* WNiP (space group P-62m): PBEsol+SOC phonon cutoff energy 53 meV
* Ba2Sb (space group I4/mmm): PBEsol+SOC phonon cutoff energy 14 meV
* ScCo2Si2 (space group I4/mmm): r2SCAN phonon cutoff energy 66 meV
* Sc5MgZn6 (space group Immm): r2SCAN phonon cutoff energy 32 meV
* ThHg2 (space group P63/mmc): PBEsol+SOC phonon cutoff energy 17 meV
* MgAgAu2 (space group I4/mmm): r2SCAN phonon cutoff energy 28 meV
* HfTi2N3 (space group Immm): PBEsol+SOC phonon cutoff energy 83 meV
* Rb2Au3 (space group Immm): r2SCAN phonon cutoff energy 18 meV